Calculated properties

ZrS2 (space group Fd-3m) was studied in DFT-r2SCAN, where its conventional cell volume (Z = 16) equals 1147 Å³.
Within EAM (force field), CsCl-type MgPd is found to have a conventional cell volume (Z = 1) of 35.90 Å³.
Within DFT-r2SCAN, Cu₄InMg (space group #216) is found to have a conventional cell volume (24 atoms) of 340.3 Å³.
BSb₂Ti₂Zr₄ (space group #38) was studied in PET-OMat-S (machine-learned potential), where its conventional cell volume equals 350.2 Å³ and its number of atoms in the cell equals 18.
Zn3Zr2TiN6 (space group P31m) was studied in DFT-HSE06, where its conventional cell volume (Z = 1) equals 140.8 Å³.
CaF2 (space group Fm-3m) was studied in DFT-HSE06, where its conventional cell volume (12 atoms) equals 163.4 Å³.
Within DFT-r2SCAN, GeHfNb (space group #139) is found to have a conventional cell volume (12 atoms) of 218.8 Å³.
Ce₂Mn₂Zn₁₅ (space group #166) was studied in DFT-r2SCAN, where its conventional cell volume (hexagonal axes, Z = 3) equals 921.7 Å³.
NaO₄PrTi (space group #129) was studied in DFT-r2SCAN, where its conventional cell volume equals 182.6 Å³ and its number of atoms in the cell equals 14.
Within r2SCAN+rVV10, SrAu2Bi (space group Fm-3m) is found to have a conventional cell volume (16 atoms) of 389.9 Å³ and a volume per atom of 24.37 Å³.
Within DFT-r2SCAN, CdZn4S2Se3 (space group R3m) is found to have a conventional cell volume (hexagonal axes) of 677.6 Å³ and a number of atoms in the cell of 30.
Within DFT-r2SCAN, HP3-silicon(IV) sulfide is found to have a conventional cell volume of 268.2 Å³ and a number of formula units Z of 4.